Simulation summary

Pd4Se [P-421c], -3% biaxial strain in the (001) plane, other dimensions held by DFT (r2SCAN) → average distance from each atom to its closest neighbor 2.416 Å, minimum first-shell coordination distance d_min of Se 2.416 Å, maximum first-shell Se–neighbour separation r_max 2.478 Å